Computed values

When PdCu₂Au₂ (Cmc2₁) is calculated with r²SCAN, the states at Fermi level with spin-orbit coupling is 0.33 per eV per atom.